First-principles data

Formula & Symmetry & System & Functional & Remark & Result \\
\hline
Fe$_6$BN$_2$ & P$\bar{3}$1m, #162 & at 15 gigapascals & SOGGA & - & net magnetization 0.9 μB per atom \\
In2BiS & R-3m & - & hybrid DFT (HSE06) & doubtful: it relaxed to a cell whose proportions differ from the given one's by over 8% & bulk modulus B$_0$ 54 GPa \\
Zn$_4$GaAl & Pmmm, #47 & - & DFT (r2SCAN) & - & d$_{NN}$(Zn–Al) 2.69 Å; shortest Zn–Zn distance 2.69 Å; d$_{NN}$(Zn–Ga) 2.71 Å \\
β-Hg2MoO4 & P21/c & - & r2SCAN+rVV10 & - & mean Bader effective charge Q$_B$ of Hg 0.68 e; mean Bader effective charge Q$_B$ of Mo 2.70 e; mean Bader effective charge Q$_B$ of O -1.01 e \\
BaMn2Ru4O11 & C2/c & - & r2SCAN+U & - & ρ × λ (worst axis) 85.6 ×10⁻¹⁶ Ω m²; spin polarization of the current 100 % \\
SmVO4 & I41/amd & - & r2SCAN shifted to the HSE06 gap & - & refractive index n (λ → ∞) 2.02; electronic dielectric constant 4.07; refractive index n (λ = 589 nm) 2.07; zero-frequency electronic birefringence Δn(0) 0.166; birefringence at 589 nm 0.180; Abbe number V$_d$ 29 \\
MoCu$_4$ & I4/m, #87 & - & DFT (LDA) & - & V/N 12 Å³ per atom \\
silver(I) selenite & P2$_1$/c, #14 & substitutional Cd impurity at the Ag site (Cd$_{Ag}$), Wyckoff position 4e at (0.23, 0.08, 0.13), chemical potentials fixed by the host's decomposition products & r2SCAN with HSE06 band edges & - & defect formation energy with E$_F$ halfway between the VBM and CBM 0.75 eV \\
C$_{18}$H$_{18}$O$_5$ & C2, #5 & - & r2SCAN+rVV10 & - & d$_{NN}$(C–H) 1.08 Å; d$_{NN}$(C–O) 1.22 Å; shortest C–C distance 1.37 Å \\
FeSbSe & P21/c & Se vacancy & r2SCAN with HSE06 band edges & - & luminescence band width at 300 K for capture of a hole by the defect with charge 0 0.18 eV \\
Fe10CoPd & C2/m & +2% uniaxial strain along [010], other dimensions held & r2SCAN+rVV10 & - & density of states within about 0.4 eV of the Fermi energy 0.554 states/eV per atom; DOS spin polarization near E$_F$ -54.30 %; largest single-site spin moment (m$_{max}$) 3.041 Bohr magnetons \\
dhcp aluminium & - & - & SCAN & - & density of states within about 0.2 eV of the Fermi energy 0.384 states/eV per atom; average band velocity magnitude at E$_F$ 13.38 10⁵ m/s \\